Computed values

When a fluorine dopant on a selenium site in BiYSe3 [P21/m, monoclinic] (Wyckoff 2e, fractional coordinates (0.98, 0.25, 0.66), defect formation energy minimized over allowed chemical potentials) is calculated with r2SCAN+rVV10 with HSE06 band edges (remark: further charges may be stable), the energy of formation for net charge +1 with the electron chemical potential at the VBM is -0.01 eV, the energy of formation for net charge 0 with the electron chemical potential at the VBM is 1.47 eV and the energy of formation for net charge -1 with the electron chemical potential at the VBM is 3.46 eV.